Computed values

Task: estimate the hybrid DFT (HSE06) result for C on O's site next to interstitial Cu in α-quartz SiO2 (P3221) (remark: C_O–Cu_i(+3) may not be converged; the host may rearrange around C_O–Cu_i(+3)).
Answer: charge-state transition level (3+/2+) referenced to the VBM 0.44 eV and charge-state transition level (3+/2+) under the CBM 7.34 eV

Q: What does r2SCAN+rVV10 give for CsAg2I3 (Pnma)?
A: The averaged Cs self-IFC is 20 N/m, the averaged Ag self-IFC is 41 N/m and the averaged I self-IFC is 50 N/m.

Task: estimate the DFT (r2SCAN) result for Zn4SiN4 (I-4).
Answer: crystallographic density Dx 4.86 g/cc, energy relative to the most stable decomposition products 54 meV atom⁻¹ and energy of cohesion 3.69 eV per atom

Q: What does hybrid DFT (HSE06) give for ZnGe2(NH3)2(CH3)2SeS3 (P1)?
A: The calculated lowest direct bandgap is 3.72 eV, the crystallographic density Dx is 1.65 g/cc and the energy relative to the most stable decomposition products is 15 meV atom⁻¹.